First-principles data

ThMgCu2Si2 (space group P-3m1)
functional: r2SCAN
volume of the conventional unit cell (6 atoms): 103.8 Å³
volume per atom: 17.30 Å³

CoIrF6 (space group P-3)
functional: PBEsol
volume of the conventional unit cell: 281.7 Å³
number of formula units Z: 3

ordered MoTe1.5Se0.5 (space group P3m1)
functional: r2SCAN+rVV10
volume of the conventional unit cell (6 atoms): 145.9 Å³
volume per atom: 24.32 Å³

RhSbS3 (space group P21/m)
functional: r2SCAN+D3(BJ)+SOC
volume of the conventional unit cell (10 atoms): 204.8 Å³